crystal, space group, functional, result
Ba2Cm(BO3)2Cl, P2_1/m, DFT (r2SCAN), m_h* along b 2.5 m0; hole effective mass along a 3.1 m0
CuZn2AsO6, C2/c, DFT (r2SCAN), effective mass of holes at an angle of 7° to [101] 6.3 m0; m_h* along b 14 m0; effective hole mass along a direction tilted 20° from the c axis 18 m0
C14H11ErN2O11, P-1, r2SCAN+rVV10, hole mass 16° off the (010) normal 28 m0; hole effective mass m_h* at 13° from the (100) normal 39 m0
Tl2AcScTe4, P2/m, r2SCAN+rVV10, hole mass 8° off the ab-plane normal 0.18 m0; hole band mass in a direction inclined at 8° to [100] 0.28 m0; m_h* along b 0.30 m0
rhombohedral double perovskite lanthanum nickel manganite, -, r2SCAN+U, "m_h* (ab plane) 0.92 m0; m*_h,∥c 0.95 m0"
CaMgIn2Cl6, R-3, r2SCAN+rVV10, "m_h* (ab plane) 2.4 m0; m*_h,∥c 1.1 m0"
Cs2Li3GaS4, Ibam, DFT (r2SCAN), "m*_h,∥c 1.8 m0; hole effective mass along a 2.5 m0; m_h* along b 3.6 m0"
Ca2AgPuO6, C2/m, DFT (r2SCAN), "m*_h,∥c 2.6 m0; m_h* along b 3.1 m0"
anatase hafnium oxide, I4_1/amd, DFT (r2SCAN), "m_h* (ab plane) 1.6 m0; m*_h,∥c 2.2 m0"
C8H17NSSi, P-1, r2SCAN+rVV10, hole effective mass m_h* at 3° from [010] 7.7 m0; hole effective mass m_h* at 11° from the (100) normal 20 m0
Na2CuAlAs2, Ibam, DFT (r2SCAN), "m*_h,∥c 0.22 m0; hole effective mass along a 0.43 m0; m_h* along b 3.4 m0"
YScCS, P6_3mc, DFT (r2SCAN), "m_h* (ab plane) 0.48 m0; m*_h,∥c 0.42 m0"